Calculated properties

formula; symmetry; theory; unit-cell volume [Å³]; number of atoms in the cell
YbSnWO6; P4mm; PBEsol; 119.6; 9
Cd3Se2Te; Imm2; bond-order (force field); 354.5; 12